ZnHg2Cd2Te5 in I-4m2 by MACE-MPA-0 (machine-learned potential) → unit cell volume 708.0 Å³, number of atoms in the cell 20, volume per atom 35.40 Å³
Cu4RhTi in F-43m by PET-OMat-S (machine-learned potential) → unit cell volume 308.5 Å³, number of atoms in the cell 24, volume per atom 12.85 Å³
barium fluorosilicate (BaSiF6) in R-3m by r²SCAN+SOC → unit cell volume (hexagonal axes, Z = 3) 313.3 Å³
Si2S5 in C2/c by r²SCAN+rVV10 → unit cell volume 728.6 Å³, number of formula units Z 4
Rh4TiHf3Si4 in Cc by DFT (r2SCAN) → unit cell volume 735.4 Å³, number of atoms in the cell 48
Zn2MgO3 in I-4m2 by DFT (r2SCAN) → unit cell volume (Z = 2) 142.0 Å³
BaLa2Pt3Sn3 in R32 by DFT (r2SCAN) → unit cell volume (hexagonal axes) 715.3 Å³, number of atoms in the cell 27
In3Ga2Al2P7 in I-4m2 by DFT (LDA) → unit cell volume (Z = 2) 613.5 Å³
Al2In2N3P in C2 by WC → unit cell volume (Z = 2) 240.1 Å³
Ru2Pd6Cr in Immm by MACE-MPA-0 (machine-learned potential) → unit cell volume (Z = 2) 267.6 Å³
Cr3BaO6 in C2/m by PBE+U → unit cell volume (20 atoms) 284.4 Å³
trilithium phosphate (Li3PO4) in I-42m by hybrid DFT (HSE06) → unit cell volume (16 atoms) 153.7 Å³, volume per atom 9.606 Å³
RbHgScF6 in P312 by DFT (LDA) → unit cell volume 160.8 Å³, number of atoms in the cell 9, volume per atom 17.87 Å³
PbSb2O6-type calcium metaantimonate in P-31m by SCAN → unit cell volume (9 atoms) 119.6 Å³
La2YO4Cl in P4/mmm by HSE12s → unit cell volume (Z = 1) 146.0 Å³
Hf3ZnP2N8 in R-3m by DFT (r2SCAN) → unit cell volume (hexagonal axes, 42 atoms) 451.9 Å³